crystal	space group	system	method	remark	result
(0 1 0)-oriented K$_2$BaCd$_2$Te$_4$ surface	C2/m, #12	film 4.6 angstroms in thickness	HSE06	doubtful: it includes the strain energy of another functional's geometry	surface energy γ 0.25 J m-2
Ni$_2$Mo$_2$Si$_3$Ge	P4mm, #99	-	r2SCAN	-	mean atomic volume 12.9 Å3/atom
Ba$_2$In$_2$O$_5$ (barium indium oxide)	I$\bar{4}$2m, #121	-	r²SCAN shifted to the HSE06 gap	-	zero-frequency electronic refractive index 1.97; ε$_{inf}$ 3.87; real refractive index (589 nm) 2.03; long-wavelength Δn 0.022; birefringence Δn at 589 nm 0.026; Abbe no. 20
ScMg$_2$	I4/mmm, #139	-	r2SCAN	-	color coordinate L* 77; colour parameter a* 5; b* value -3; metric chroma C*$_{ab}$ 6
CdInGaGeN$_4$	I$\bar{4}$, #82	-3% strain along [100], no Poisson relaxation	SOGGA11-X	-	calculated E$_g$^dir 3.773 eV
Mg2Zn11	Pm-3	-	r2SCAN	-	real dielectric function ε$_1$(633 nm) -16; ε$_2$ at 633 nm 55
MgGeN$_2$ (magnesium germanium nitride)	I$\bar{4}$2d, #122	antisite Mg on the Ge sublattice, atomic chemical potentials pinned by the products of host decomposition	r²SCAN with HSE06 band edges	further charges may be stable	formation energy E$_f$ of the defect with charge -1 for a Fermi level at the top of the valence band 5.08 eV; formation energy E$_f$ of the defect with charge -2 for a Fermi level at the top of the valence band 6.91 eV
Nb$_6$FeCu	I4/mmm, #139	-	r²SCAN + spin-orbit coupling	-	Fe orbital magnetic moment (spin quantization axis along c) 0.050 Bohr magnetons; Cu orbital magnetic moment (spin quantization axis along c) 0.003 Bohr magnetons; Fe orbital moment for magnetization along the a axis 0.052 Bohr magnetons; Cu orbital moment for magnetization along the a axis 0.006 Bohr magnetons